Simulation summary

* Cd3Zn2STe4 (space group Cm), -2.4% biaxial strain in the (010) plane: HSE06 first-shell Te bond distance (max.) 2.814 angstrom, perpendicular strain ε_⊥ along the (010) normal 2.083 %
* PbCd2SeTe2 (space group Cm), +1.5% uniaxial strain along [010]: r²SCAN first-shell Te bond distance (max.) 3.104 angstrom, mean transverse strain ε_trans -0.520 %